Computed values

Ag4IClBr2 (I-4) by PET-OMat-S (machine-learned potential) → lowest ω_opt(Γ) (< 0 if imaginary) 25.65 cm^-1
BiAlPAs (P-4m2) by PBEsol → lowest ω_opt(Γ) (< 0 if imaginary) -70.09 cm^-1
Ca3Al2Te6 (R3) by PBEsol → lowest ω_opt(Γ) (< 0 if imaginary) 37.90 cm^-1
Sc2PN (P4/mmm), at 3 GPa by rVV10 → lowest ω_opt(Γ) (< 0 if imaginary) -167.2 cm^-1
RbK2ScBr6 (R3) by r²SCAN → lowest ω_opt(Γ) (< 0 if imaginary) 38.79 cm^-1, one-third of the trace of the high-frequency dielectric tensor 2.692, direction-averaged n(0) 1.641, linear birefringence (e-ray index minus o-ray index) -0.001
phosphonium bromide (PH4Br) (P4/nmm), under +4.5% shear between [100] and [001] by MACE-MPA-0+D3(BJ) (machine-learned potential) → lowest ω_opt(Γ) (< 0 if imaginary) 68.56 cm^-1
PbGe2Te3 (Cm), +2% (001) biaxial strain, out-of-plane dimension fixed by PBEsol → lowest ω_opt(Γ) (< 0 if imaginary) 36.16 cm^-1
MgHfNiZn (F-43m) by PBEsol → lowest ω_opt(Γ) (< 0 if imaginary) 119.6 cm^-1, electron-phonon coupling strength λ 0.346, conduction-electron mean free path at room temperature 6.383 nm
alpha-selenium dioxide by rVV10 → lowest ω_opt(Γ) (< 0 if imaginary) 23.23 cm^-1
SrPtP2 (P2/m) by PBEsol → lowest ω_opt(Γ) (< 0 if imaginary) 93.16 cm^-1
ScAg (Cmcm) by r²SCAN → lowest ω_opt(Γ) (< 0 if imaginary) 88.32 cm^-1
CaSb2HfO6 (R3) by r²SCAN (remark: doubtful) → lowest ω_opt(Γ) (< 0 if imaginary) 26.62 cm^-1, one-third of the trace of the high-frequency dielectric tensor 3.773, direction-averaged n(0) 1.942, linear birefringence (e-ray index minus o-ray index) -0.078
La2CrMoO8 (C2), +3% uniaxial strain along [001] by r²SCAN → lowest ω_opt(Γ) (< 0 if imaginary) 57.57 cm^-1
Cd3Hg2ZnS6 (P3m1) by PBEsol → lowest ω_opt(Γ) (< 0 if imaginary) 21.19 cm^-1
cubic BaFeO3 (Pm-3m) by BLYP → lowest ω_opt(Γ) (< 0 if imaginary) -49.35 cm^-1
Ta2W2CN3 (P3m1) by MACE-MPA-0 (machine-learned potential) → lowest ω_opt(Γ) (< 0 if imaginary) 66.73 cm^-1
rock-salt ScSe (Fm-3m), +1% biaxial strain in the (001) plane by HSE06 → lowest ω_opt(Γ) (< 0 if imaginary) 231.3 cm^-1
ordered CdSe0.6Te0.4 (Imm2), constrained to the Hg5Se3Te2 lattice by PBEsol → lowest ω_opt(Γ) (< 0 if imaginary) 31.05 cm^-1
Ti3CoIr2Al6 (Cmmm), at 15 GPa by PBEsol → lowest ω_opt(Γ) (< 0 if imaginary) 119.0 cm^-1
TaCuPtPd (I-4m2) by SevenNet-0 (machine-learned potential) → lowest ω_opt(Γ) (< 0 if imaginary) 100.3 cm^-1
BaCoS2O8 (C2/m) by HISS → lowest ω_opt(Γ) (< 0 if imaginary) -243.6 cm^-1
V2MoFe (F-43m) by r²SCAN (remark: doubtful) → lowest ω_opt(Γ) (< 0 if imaginary) 226.6 cm^-1
NbCu2 (P6/mmm) by MACE-MPA-0 (machine-learned potential) → lowest ω_opt(Γ) (< 0 if imaginary) 72.20 cm^-1
AuIrTe2 (R-3m) by LDA → lowest ω_opt(Γ) (< 0 if imaginary) 48.83 cm^-1